First-principles data

When Ge7C (Amm2) (+1.6% biaxial strain in the (001) plane) is calculated with r2SCAN, the lattice constant a is 3.895 Å, the lattice constant b is 7.789 Å, the lattice constant c is 10.74 Å, the density is 5.305 g/cm³, the mean distance to the nearest neighbour is 2.252 Å and the shortest distance from C to its first shell of neighbours is 2.092 Å.